Simulation summary

Tl2ZnSnS4 (I-42m, #121) by HSE → N_v*K* (electrons, HSE06) 1.1, HSE06 electron effective mass along the lightest direction 0.21 mₑ, m_e* (HSE06, heaviest direction) 0.56 mₑ, minimum vertical separation between the two lowest conduction bands near the CBM (HSE06) 2.13 eV, assured HSE06 conduction-band complexity factor 1.1, assured electron DOS mass m_de calculated with the HSE06 hybrid functional 0.39 mₑ
Ba3Sn2P4 (P21/c) by HSE → N_v*K* (electrons, HSE06) 1.8, HSE06 electron effective mass along the lightest direction 0.19 mₑ, m_e* (HSE06, heaviest direction) 1.53 mₑ, minimum vertical separation between the two lowest conduction bands near the CBM (HSE06) 0.04 eV, assured HSE06 conduction-band complexity factor 1.8, assured electron DOS mass m_de calculated with the HSE06 hybrid functional 0.62 mₑ